{"compound": "MgCd4S2Se3", "space_group": "R3m", "method": "GGA-PBEsol", "volume of the unit cell (hexagonal axes) [Å³]": 791.2, "number of formula units Z": 3}
{"compound": "HfRuIrIn", "space_group": "F-43m", "method": "GGA-PBEsol", "unit cell volume (Z = 4) [Å³]": 262.2}